- ordered HfS$_{0.5}$Se$_{1.5}$ (space group P2/m), nanosheet, layer count 1: r²SCAN electron band mass 0.36 mₑ
- CH$_{2}$ClI (space group Pna2$_{1}$): r2SCAN+D3(BJ) electron band mass 1.37 mₑ
- BaPdO3 (space group P63mc): r²SCAN electron band mass 2.00 mₑ
- Mg3HgSe2Te2 (space group Amm2): GGA-PBEsol electron band mass 0.10 mₑ
- strontium manganese molybdenum nitride Sr$_{2}$MnMoN$_{4}$ (space group Pmmn): r²SCAN electron band mass 1.10 mₑ
- potassium silver strontium chloride K$_{2}$AgSrCl$_{5}$ (space group Cmc2$_{1}$): r2SCAN+rVV10 electron band mass 0.47 mₑ
- C$_{3}$H$_{3}$N$_{7}$O$_{3}$ (space group P$\bar{1}$): HSE06+D3 electron band mass 7.77 mₑ
- zirconium platinum oxide ZrPt$_{2}$O$_{6}$ (space group P$\bar{3}$1m): GGA-PBEsol electron band mass 0.78 mₑ
- calcium molybdenum selenide (CaMoSe₄) (space group I4₁/a): r²SCAN electron band mass 0.76 mₑ
- CsSnIF2 (space group Pm): r2SCAN+rVV10 electron band mass 0.85 mₑ
- Li3CeS3 (space group R-3): r²SCAN electron band mass 45.00 mₑ
- GaB2N3 (space group Amm2): rev-vdW-DF2 electron band mass 0.56 mₑ
- Cs8H5F3 (space group R-3m): r2SCAN+rVV10 electron band mass 0.69 mₑ
- CuSe$_{4}$S$_{2}$Br$_{2}$ (space group P$\bar{1}$): r2SCAN+rVV10 electron band mass 4.80 mₑ
- Ba$_{2}$Ca$_{2}$PBiS (space group I4mm): HSE electron band mass 0.26 mₑ
- CuInSb$_{2}$S$_{5}$ (space group Cmc2$_{1}$): r²SCAN electron band mass 0.30 mₑ